First-principles data

compound; space group; case; theory; remark; Sommerfeld coefficient [mJ/(mol K²)]
Sc2MoB6; P6/mmm; -; PBEsol+DMFT; -; 3.618
Sc2TiRu3Si3; Amm2; -; PBEsol+DMFT; -; 10.017
Hf4Pd; I4/mmm; -; PBEsol+DMFT; -; 11.615
(110) TiRhCoSn surface; F-43m; slab thickness = 8.7 Å; PBEsol+DMFT; not the ground state; 11.180
Zr3IrRh2Zn3; P-62m; -; PBEsol+DMFT; -; 18.333
Ta4Ti2C3; P31m; -; PBEsol+DMFT; -; 18.900
HfRuRhIn; F-43m; -; PBEsol+DMFT; -; 1.032
(110) MoPt3 surface; Pmmm; slab thickness = 4.5 Å; PBEsol+DMFT; -; 8.656
V2ReAl; P42/mmc; -; PBEsol+DMFT; -; 5.760
B19 NbPt; -; -; PBEsol+DMFT; -; 3.926
LaPrCu2O6; R32; 1 + 1 superlattice; PBEsol+DMFT; -; 5.81
V4FeAl2O; P-3m1; -; PBEsol+DMFT; -; 14.704